First-principles data

formula	space group	theory	result
LaCoB3O7	Cmme	r2SCAN+U	distance to the next valence band of its spin 0.03 eV
δ-Ni5Ga3	-	DFT-r2SCAN	phonon energy below which half of the resistivity at 77 K lies 16 meV
RbAuPo	Pmma, No. 51	DFT-HSE06	calculated least direct gap 1.39 eV; calculated band gap with spin-orbit coupling 0.93 eV
Na2MgSn	P6_3/mmc, No. 194	DFT-r2SCAN	bulk over shear modulus 1.23; longitudinal sound speed 4.36 km/s; transverse sound speed 2.72 km/s; mean sound speed 3.00 km/s; Debye temperature 296 K; minimum lattice thermal conductivity 0.60 W/(m K)
PbLa3VO8	Cmcm	DFT-r2SCAN	highest phonon frequency 874 cm-1; highest longitudinal phonon frequency at gamma 874 cm-1; mean phonon frequency 301 cm-1; Debye temperature of the mean phonon frequency 577 K; widest phonon gap 191 cm-1; zero point energy 55.9 meV/atom
V4InGaC2	P-6m2	DFT-r2SCAN	electrons per atom (filled shells, V 3d) 3.9; band centre from the Fermi level (filled shells, V 3d) -2.59 eV; electrons per atom (filled shells, In 5s) 1.1; band centre from the Fermi level (filled shells, In 5s) -6.29 eV; electrons per atom (filled shells, In 5p) 2.3; band centre from the Fermi level (filled shells, In 5p) -3.85 eV
perovskite BiInO3	Pna2_1, No. 33	DFT-r2SCAN	net magnetic moment 0.00 μB per atom
TiNb2Si2	P4/mbm, No. 127	MS1	volume 15.5 Å³ per atom